NiSi on top of Si (111), with Sb segregation; DFT-r2SCAN; interfacial energy: 1.25 J/m2
TiAl on top of H-terminated diamond (110); DFT-r2SCAN; interfacial energy: 0.84 J/m2
Ti2N on top of diamond (111); DFT-r2SCAN; interfacial energy: 3.25 J/m2
TaV2 on top of ZnO (10-10); DFT-r2SCAN; interfacial energy: -0.31 J/m2
TiAl on top of AlP (110); DFT-r2SCAN; interfacial energy: 0.0718 J/m2
Zr2Pd on top of InP (001); DFT-r2SCAN; interfacial energy: -0.93 J/m2
ErS on top of Si (111); DFT-r2SCAN; interfacial energy: 0.56 J/m2
ScH2 on top of diamond (001); DFT-r2SCAN; interfacial energy: 3.08 J/m2
HfGe on top of ZnTe (001); DFT-r2SCAN; interfacial energy: 0.68 J/m2
Mg5Ga2 on top of AlN (0001); DFT-r2SCAN; interfacial energy: 1.46 J/m2
TiNi3 on top of GaN (000-1); DFT-r2SCAN; interfacial energy: 1.66 J/m2
ZrIr2 on InGaP2(110); DFT-r2SCAN; interfacial energy: 0.43 J/m2
YRh5 on top of AlGaN2 (10-10); DFT-r2SCAN; interfacial energy: 0.44 J/m2
ZrGa on top of InAlAs2 (001); DFT-r2SCAN; interfacial energy: -0.55 J/m2
ZrPd3 on top of 4H-SiC (0001); DFT-r2SCAN; interfacial energy: 1.49 J/m2
Nb3Rh on diamond(110); DFT-r2SCAN; interfacial energy: 3.58 J/m2
NbSi2 on top of ZnSe (110); DFT-r2SCAN; interfacial energy: 1.35 J/m2
ScB12 on top of AlN (000-1); DFT-r2SCAN; interfacial energy: 1.60 J/m2
TiPt3 on top of ZnO (000-1); DFT-r2SCAN; interfacial energy: 0.17 J/m2
ZrB12 on top of 6H-SiC (0001); DFT-r2SCAN; interfacial energy: 1.39 J/m2
NbGa3 on top of Cd2SeTe (001); DFT-r2SCAN; interfacial energy: 1.10 J/m2
Ni4B3 on top of 6H-SiC (000-1); DFT-r2SCAN; interfacial energy: 1.80 J/m2
CuSe2 on top of AlGaN2 (000-1); DFT-r2SCAN; interfacial energy: 1.54 J/m2
TiNi2Ga on top of β-Ga2O3 (001); DFT-r2SCAN; interfacial energy: 0.78 J/m2
V3Si on top of Cd2SeTe (110); DFT-r2SCAN; interfacial energy: 0.964 J/m2
NbC on InAlAs2(001); DFT-r2SCAN; interfacial energy: 1.16 J/m2
Ni2Ga3 on AlP(001); DFT-r2SCAN; interfacial energy: 1.25 J/m2
ScNi on top of AlGaSb2 (001); DFT-r2SCAN; interfacial energy: -0.08 J/m2
AuAl2 on top of 3C-SiC (001); DFT-r2SCAN; interfacial energy: 1.66 J/m2
TiSi2 on top of CdS (000-1); DFT-r2SCAN; interfacial energy: 0.74 J/m2
HfSn on top of diamond (001); DFT-r2SCAN; interfacial energy: 3.76 J/m2
Ru2Si on Si(001); DFT-r2SCAN; interfacial energy: 0.04 J/m2